Computed values

Formula & Symmetry & System & Method & Third-order force as a percentage of the second-order force for classical thermal displacements & 4ph percentage of the scattering rate of heat-carrying modes & Coherence contribution to lattice thermal conductivity in percent \\
\hline
trigonal Y2CF2 & P-3m1 & at T = 600 K & r²SCAN & 22 & 13 & 10 \\